Computed values

Calculations on BaPt (P63/mmc) with r2SCAN meta-GGA yield a percentage lattice strain Δa/a at 1% volume dilatation of 0.40 and a percent change in lattice parameter c per 1% change in volume of 0.20.
With r2SCAN meta-GGA, we obtain for CaCu2Sn2 (C2/m) a percentage lattice strain Δa/a at 1% volume dilatation of 0.36, a per cent change in b-axis length for a unit-cell volume change of 1 per cent of 0.38 and a percent change in lattice parameter c per 1% change in volume of 0.24.